{"formula": "Lu₁₆Cu₁₅FeO₄₈", "sg": "P1, no. 1", "xc": "r2SCAN+U", "volume of the conventional unit cell [Å³]": 868.0, "number of atoms in the cell": 80}
{"formula": "SnNb₂S₆", "sg": "P3̄m1, no. 164", "xc": "r2SCAN+rVV10", "cell volume V [Å³]": 186.1, "number of formula units Z": 1, "volume per atom [Å³]": 20.68}
{"formula": "Zn₂STe", "sg": "I4̄2d, no. 122", "xc": "DFT (PBEsol)", "unit cell volume [Å³]": 370.6, "number of formula units Z": 4, "volume per atom [Å³]": 23.16}
{"formula": "cubic ThO₂", "xc": "HSE06 hybrid DFT", "unit cell volume [Å³]": 173.9, "number of atoms in the cell": 12, "volume per atom [Å³]": 14.49}
{"formula": "PbHg₂ZnS₄", "sg": "R3m, no. 160", "xc": "PBEsol+D3(BJ)", "conventional cell volume (hexagonal axes, 24 atoms) [Å³]": 604.8}
{"formula": "Fr₂AgInCl₆", "sg": "Fm3̄m, no. 225", "xc": "r2SCAN meta-GGA", "conventional cell volume (Z = 4) [Å³]": 1184}
{"formula": "Ra₄SO₃", "sg": "C2/m, no. 12", "xc": "HISS", "volume of the unit cell (Z = 2) [Å³]": 433.8}
{"formula": "ordered ZnTa₀.₅Nb₁.₅N₄", "sg": "R3̄m, no. 166", "xc": "DFT (PBEsol)", "unit cell volume (hexagonal axes, 42 atoms) [Å³]": 492.0}
{"formula": "Co₂PtGe", "sg": "Fm3̄m, no. 225", "xc": "r2SCAN meta-GGA", "remark": "doubtful", "volume of the unit cell (Z = 4) [Å³]": 206.7, "volume per atom [Å³]": 12.92}
{"formula": "Pb₂CdH₆", "sg": "I4/mmm, no. 139", "xc": "DFT-LDA", "cell volume (18 atoms) [Å³]": 210.6}
{"formula": "MnP-type IrSi", "sg": "Pnma, no. 62", "xc": "r2SCAN0", "unit cell volume (Z = 4) [Å³]": 110.0}
{"formula": "Ni₂P₂O₇", "sg": "C2/m, no. 12", "xc": "r2SCAN+U", "volume of the conventional unit cell [Å³]": 231.4, "number of formula units Z": 2}
{"formula": "ordered Ca₂Zn₀.₂₅Cd₀.₇₅Si", "sg": "Pm3̄m, no. 221", "xc": "r2SCAN meta-GGA", "cell volume (16 atoms) [Å³]": 393.8}
{"formula": "Hf₄AlPb", "sg": "I422, no. 97", "xc": "r2SCAN+SOC", "unit cell volume [Å³]": 257.1, "number of formula units Z": 2}
{"formula": "RbAuH₂I₄", "sg": "I222, no. 23", "xc": "MACE-MPA-0 (machine-learned potential)", "unit cell volume [Å³]": 568.2, "number of formula units Z": 2, "volume per atom [Å³]": 35.51}
{"formula": "SrSnF₆", "sg": "R3̄, no. 148", "xc": "rev-vdW-DF2", "cell volume (hexagonal axes) [Å³]": 321.8, "number of formula units Z": 3, "volume per atom [Å³]": 13.41}